Calculated properties

[DFT-PBEsol] sodium zinc orthosilicate (Na2ZnSiO4) (C222_1): unit-cell volume (Z = 4) = 409.1 Å³